formula	space group	case	method	volume [A^3/atom]
trigonal CaGeSBr	#164	-	r²SCAN+rVV10	27.0
Ba4Au3In	Pmm2	-	r2SCAN	35.4
monoclinic Rh3Te8	#14	-	r2SCAN	25.0
hexagonal Mn5Ge3	#193	-	r2SCAN	14.1
C14H13O5P	P-1	-	r²SCAN+rVV10	9.5
Sr2Zn15In2	R-3m	-	r2SCAN	17.4
K4ReO4	C2/m	-	r2SCAN	19.5
monoclinic CoZn5	#8	-	r2SCAN	13.2
tetragonal MgVSn	#129	at 4 GPa	PBEsol	18.3
Sc4Ir2Pt	R-3m	-	r2SCAN	18.9
hexagonal YCuZn4	#187	-	r2SCAN	16.1
Pb2HfZrO6	Amm2	1 + 1 superlattice	MACE-MPA-0+D3(BJ) (machine-learned potential)	14.7